compound	symmetry	method	result
rhombohedral CaMg4Nd	R3m	SevenNet-l3i5 (machine-learned potential)	volume of the unit cell (hexagonal axes) 499.7 Å³; number of atoms in the cell 18
hexagonal GaS	P-6m2	r²SCAN+rVV10	volume of the unit cell (8 atoms) 172.3 Å³
Ti2N2O	I4/mmm	r2SCAN	volume of the unit cell (Z = 2) 141.5 Å³
orthorhombic Sr2Au	Pnnm	HSE06	volume of the unit cell (Z = 2) 255.6 Å³
MgPbSSe	R3m	PBE	volume of the unit cell (hexagonal axes) 286.3 Å³; number of atoms in the cell 12
monoclinic InAl2As2Sb	Cm	r²SCAN+SOC	volume of the unit cell (Z = 4) 641.1 Å³
orthorhombic SrAuScS3	Pnma	r2SCAN	volume of the unit cell (24 atoms) 520.3 Å³; volume per atom 21.68 Å³
orthorhombic Sr2CuSO2	Immm	MACE-MPA-0 (machine-learned potential)	volume of the unit cell 220.7 Å³; number of atoms in the cell 12
HfSSe	R3m	r²SCAN+rVV10	volume of the unit cell (hexagonal axes, Z = 3) 212.6 Å³; volume per atom 23.63 Å³
Ti2BiAlO6	P4/mmm	PBEsol	volume of the unit cell (Z = 1) 117.2 Å³
tetragonal In3O4Br	P4/mmm	SevenNet-l3i5 (machine-learned potential)	volume of the unit cell 131.0 Å³; number of formula units Z 1
orthorhombic TaWC2	Pmm2	PBE	volume of the unit cell 44.27 Å³; number of atoms in the cell 4
hexagonal ReB2	P63/mmc	r²SCAN+rVV10	volume of the unit cell (6 atoms) 54.24 Å³
tetragonal Mn2Ni	P4/nmm	MACE-MPA-0 (machine-learned potential)	volume of the unit cell 68.07 Å³; number of formula units Z 2
orthorhombic GaAlAs2	Pmn21	PBEsol+D3(BJ)	volume of the unit cell (8 atoms) 177.5 Å³; volume per atom 22.19 Å³
tetragonal Cd4ZnO5	I4/m	HSE06	volume of the unit cell (20 atoms) 248.0 Å³; volume per atom 12.40 Å³